DFT results

ZnSe (space group P4$_2$/mnm)
functional: B1WC
strong-absorption onset (α = 10 μm⁻¹): 3.781 eV
index of refraction at 193 nm: 2.265
optical constant k at λ = 193 nm: 1.743
expt.: ZnSe (F-43m): refractive index = 2.66 (at 588 nm)

Mg$_2$ZrTiO$_6$ (space group R3), ε$_{biax}$ = +3% in the (11-20) plane, all other strains zero
functional: HSE06
strong-absorption onset (α = 10 μm⁻¹): 5.336 eV
reflectance (589 nm): 11.64 %
index of refraction at 589 nm: 2.036
optical constant k at λ = 589 nm: 0.000
index of refraction at 193 nm: 2.190
optical constant k at λ = 193 nm: 0.733

RbKCdO$_2$ (space group I4mm), -3% (001) biaxial strain
functional: r²SCANh
strong-absorption onset (α = 10 μm⁻¹): 3.870 eV
reflectance (589 nm): 9.546 %
index of refraction at 589 nm: 1.894
optical constant k at λ = 589 nm: 0.000
index of refraction at 193 nm: 1.675
optical constant k at λ = 193 nm: 1.308

MgZnAg4Si2S8 (space group Amm2)
functional: PBEsol
strong-absorption onset (α = 10 μm⁻¹): 2.915 eV
reflectance (589 nm): 23.78 %
index of refraction at 589 nm: 2.897
optical constant k at λ = 589 nm: 0.122
index of refraction at 193 nm: 2.450
optical constant k at λ = 193 nm: 1.757

stannite Cu2ZnGeS4 (space group I-42m), +3% uniaxial strain along [001], other dimensions held
functional: HSE06
strong-absorption onset (α = 10 μm⁻¹): 2.998 eV
reflectance (589 nm): 21.01 %
index of refraction at 589 nm: 2.689
optical constant k at λ = 589 nm: 0.093
index of refraction at 193 nm: 2.497
optical constant k at λ = 193 nm: 1.318
expt.: unstrained Cu2ZnGeS4 (phase not stated): refractive index = 2.65 (at 886 nm, at photon energy 1.4 eV)

Sb$_2$SO$_6$ (space group Ccce), constrained to the Sb$_2$SeO$_6$ lattice
functional: Hartree-Fock
strong-absorption onset (α = 10 μm⁻¹): 10.38 eV
reflectance (589 nm): 7.748 %
index of refraction at 589 nm: 1.771
optical constant k at λ = 589 nm: 0.000
index of refraction at 193 nm: 1.898
optical constant k at λ = 193 nm: 0.000

Ge2SSeTe2 (space group P2)
functional: PBEsol
strong-absorption onset (α = 10 μm⁻¹): 1.497 eV
reflectance (589 nm): 37.92 %
index of refraction at 589 nm: 3.286
optical constant k at λ = 589 nm: 1.675
index of refraction at 193 nm: 1.511
optical constant k at λ = 193 nm: 2.018

PbN3Br (space group P21/m), on the lattice of PbN3Cl
functional: PBEsol
strong-absorption onset (α = 10 μm⁻¹): 2.864 eV
reflectance (589 nm): 25.10 %
index of refraction at 589 nm: 3.008
optical constant k at λ = 589 nm: 0.000
index of refraction at 193 nm: 1.521
optical constant k at λ = 193 nm: 1.905

scheelite HfGeO$_4$, +2.4% (110) biaxial strain
functional: MN12-L
strong-absorption onset (α = 10 μm⁻¹): 5.461 eV
reflectance (589 nm): 11.87 %
index of refraction at 589 nm: 2.051
optical constant k at λ = 589 nm: 0.000
index of refraction at 193 nm: 2.541
optical constant k at λ = 193 nm: 0.388

SrCaSe$_4$ (space group P4/nbm)
functional: LDA
strong-absorption onset (α = 10 μm⁻¹): 1.910 eV
reflectance (589 nm): 38.42 %
index of refraction at 589 nm: 3.810
optical constant k at λ = 589 nm: 1.270
index of refraction at 193 nm: 2.114
optical constant k at λ = 193 nm: 2.109

InGaB$_2$N$_4$ (space group P3m1)
functional: HSE03
strong-absorption onset (α = 10 μm⁻¹): 3.953 eV
reflectance (589 nm): 17.62 %
index of refraction at 589 nm: 2.427
optical constant k at λ = 589 nm: 0.202
index of refraction at 193 nm: 2.634
optical constant k at λ = 193 nm: 0.631

Ba$_3$In$_2$O$_6$ (space group I4/mmm), -0.8% (001) biaxial strain
functional: PBEsol
strong-absorption onset (α = 10 μm⁻¹): 3.564 eV
index of refraction at 589 nm: 2.123
optical constant k at λ = 589 nm: 0.211
index of refraction at 193 nm: 2.227
optical constant k at λ = 193 nm: 1.234